Calculated properties

SevenNet-0 (machine-learned potential) predicts that NiZnAl in Pmmm, orthorhombic (remark: doubtful: it relaxed to a cell whose proportions differ from the given one's by over 8%) has a conventional cell volume (Z = 1) of 45.23 Å³ and a volume per atom of 15.08 Å³. r2SCAN+rVV10 gives MgNiFeSnSe₄ in P6₃mc, hexagonal a conventional cell volume (Z = 2) of 321.8 Å³ and a volume per atom of 20.11 Å³. TPSS predicts that ordered MgS₀.₅Se₀.₅ in P3m1, trigonal has a conventional cell volume of 99.22 Å³ and a number of atoms in the cell of 4. DFT (PBEsol) gives NbMoCu₃Al₃ in Pmm2, orthorhombic a conventional cell volume (Z = 1) of 112.6 Å³.